We ran r2SCAN+rVV10 on patronite VS4 in C2/c and found that its unit-cell volume is 840.8 Å³ and its number of atoms in the cell is 40.

When Nb₇Mo in P4/mmm is calculated with MS0, the unit-cell volume is 139.5 Å³, the number of formula units Z is 1 and the volume per atom is 17.44 Å³.

We ran PBEsol+D3(BJ) on ZnO in P6₃/mmc and found that its unit-cell volume is 52.35 Å³, its number of atoms in the cell is 4 and its volume per atom is 13.09 Å³.

We ran LDA on Cr₃SnO₈ in C2/m and found that its unit-cell volume is 234.0 Å³ and its number of atoms in the cell is 24.